formula & space group & method & result \\
\hline
SrCaAsCl & Pmmm & PBEsol+D3(BJ) & cell volume V (4 atoms) 105.2 Å³; volume per atom 26.31 Å³ \\
K$_{4}$AgAuSbAs & Cm & SevenNet-0 (machine-learned potential) & cell volume V (16 atoms) 527.9 Å³ \\
AgAlMg$_{3}$PtY$_{3}$ & P$\bar{6}$ & GGA-PBEsol & cell volume V 200.4 Å³; number of atoms in the cell 9; volume per atom 22.26 Å³ \\
Sc$_{6}$P$_{2}$As$_{3}$Sb & C2/m & HISS+SOC & cell volume V (24 atoms) 494.6 Å³ \\
NiCu$_{2}$Al & F$\bar{4}$3m & PET-OMat-S (machine-learned potential) & cell volume V 191.3 Å³; number of formula units Z 4 \\
VSnS$_{3}$Se & P3m1 & LDA & cell volume V (Z = 1) 116.8 Å³; volume per atom 19.46 Å³ \\
Zr$_{3}$TiN$_{4}$ & Pmm2 & GGA-PBEsol & cell volume V 89.62 Å³; number of atoms in the cell 8 \\
CsTlF$_{2}$ & C2/m & MACE-MPA-0 (machine-learned potential) & cell volume V 438.1 Å³; number of atoms in the cell 16 \\
Cu2SiTe3 & Imm2 & GGA-PBEsol & cell volume V (12 atoms) 304.8 Å³ \\
CdZn$_{4}$Se$_{5}$ & I$\bar{4}$m2 & GGA-PBE & cell volume V 509.1 Å³; number of formula units Z 2 \\
Rb$_{2}$NbSeBr$_{5}$ & I4mm & GGA-PBEsol & cell volume V (Z = 2) 568.4 Å³ \\
CuInZrTe4 & P2/m & r2SCAN+rVV10 & cell volume V (14 atoms) 425.0 Å³ \\